Simulation summary

Formula  Symmetry  Case  Theory  Remark  Result
CuYTe2  P3m1, trigonal  Cu interstitial  r2SCAN+rVV10 with HSE06 band edges  -  transition level above valence band (+1/0) 1.10 eV; transition level below conduction band (+1/0) 0.03 eV
heidornite (Na2Ca3B5O18S2H2Cl)  -  vacancy on the O sublattice, site 8f at 0.22 0.03 0.39  HSE06  further charges may be stable  transition level above valence band (+2/0) 2.84 eV; transition level below conduction band (+2/0) 4.67 eV